First-principles data

HSE06 gives Cr3B4 [Immm] a unit cell volume of 119.1 Å³ and a number of atoms in the cell of 14.

r²SCAN+D3(BJ) predicts that Sc2Ga2InN5 [Immm] has a unit cell volume of 216.3 Å³ and a number of formula units Z of 2.

r2SCAN gives MnFeGa2 [Pmmm] a unit cell volume (Z = 1) of 53.84 Å³.

r2SCAN predicts that TiMoSi2 [P4/nmm] has a unit cell volume of 114.7 Å³, a number of atoms in the cell of 8 and a volume per atom of 14.34 Å³.

PBEsol gives Ga3BAsSb2P [Pm] a volume of the unit cell (8 atoms) of 175.1 Å³.

r²SCAN+rVV10 gives ScCr5Te9 [P-3] a volume of the unit cell (Z = 2) of 785.1 Å³.

HSE06 gives MgCd(CN2)2 [R-3m] a unit cell volume (hexagonal axes) of 291.6 Å³ and a number of formula units Z of 3.

PBEsol gives A15 triniobium tin a conventional cell volume of 145.2 Å³, a number of atoms in the cell of 8 and a volume per atom of 18.14 Å³.